{"compound": "cubic NiZnTe", "space_group": "F-43m", "method": "PBEsol+DMFT", "electronic heat capacity coefficient γ [mJ/(mol K²)]": 2.223}
{"compound": "Co2PdNi4", "space_group": "R3m", "method": "PBEsol+DMFT", "electronic heat capacity coefficient γ [mJ/(mol K²)]": 118.16}
{"compound": "cubic Ti6Sn2O(111) surface", "space_group": "Fm-3m", "system": "9.5 Å film", "method": "PBEsol+DMFT", "electronic heat capacity coefficient γ [mJ/(mol K²)]": 53.721}
{"compound": "monoclinic GdRuO4(001) surface", "space_group": "P21/c", "system": "10.8 Å film", "method": "PBEsol+DMFT", "remark": "not the ground state", "electronic heat capacity coefficient γ [mJ/(mol K²)]": 14.550}